Ta₄AlC₃(0001) (P6₃/mmc) on an Y₆WO₁₂(11-20) (R-3) substrate | r2SCAN+rVV10 | shortest film–substrate distance: 2.00 angstrom | dipole potential step across the interface: 2.96 eV
AgAlSe₂(110) (I-42d) on a Si(111) (Fd-3m) substrate | r2SCAN+rVV10 | shortest film–substrate distance: 2.33 angstrom
AlAs(110) (F-43m) on a V₂MoO₈(010) (Cmm2) substrate | r2SCAN+rVV10 | shortest film–substrate distance: 1.79 angstrom
SrMnO₃(110) (Pm-3m) on a BP(110) (F-43m) substrate | r2SCAN+rVV10 | shortest film–substrate distance: 1.41 angstrom | dipole potential step across the interface: 0.0515 eV
I4/mmm Pa(110) on Fm-3m PbSe(111) | r2SCAN+rVV10 | shortest film–substrate distance: 2.81 angstrom
Fm-3m YH2(111) on R-3m Bi2GeTe4(0001), fit 2 | r2SCAN+rVV10 | shortest film–substrate distance: 2.83 angstrom | dipole potential step across the interface: -1.58 eV
Pm-3m TiRe(100) on I-42d CdSiAs2(101) | r2SCAN+rVV10 | shortest film–substrate distance: 2.44 angstrom | dipole potential step across the interface: 0.31 eV
FeB(110) (Pnma) on a RbYS₂(10-14) (R-3m) substrate | r2SCAN+rVV10 | shortest film–substrate distance: 2.28 angstrom | dipole potential step across the interface: 1.60 eV